First-principles data

C14H18N12O8Zn (P-1) by r2SCAN + spin-orbit coupling → valence-band spin splitting 0.00 meV, VB spin-splitting coefficient α 0.00 eV Å, magnitude of the conduction-band spin splitting 0.00 meV, conduction band spin splitting parameter α_c 0.00 eV Å
monoclinic Hf2CuGe (No. 11) by r2SCAN meta-GGA → real part of the dielectric function at 633 nm 0.65, imaginary permittivity ε″ at 633 nm 14
trigonal BaPdCr2O8 (No. 147) by r2SCAN and HSE06 → static k value 9.5
orthorhombic Sr3Au4Si4 (No. 71) by r2SCAN meta-GGA (remark: metallic, and in good metals electrons carry most of the heat) → bulk/shear modulus ratio 2.20, speed of longitudinal sound waves 4.01 km/s, transverse speed of sound 2.13 km/s, average sound velocity 2.38 km/s, Debye temperature (Θ_D) 252 K, κ_min 0.58 W/(m·K)